Calculated properties

Calculations on In2AlP2As in P3m1 with HSE06@PBE yield a calculated band-gap energy of 1.50 eV.

Calculations on ZrSiSb in P4/nmm with DFT-PBE yield a ρ_calc of 6.51 g/cc, an E_hull (compound itself excluded from the hull) of 32 meV per atom, a crystal binding energy relative to isolated atoms of 5.08 eV per atom and a density of states at the Fermi level of 0.36 per eV per atom.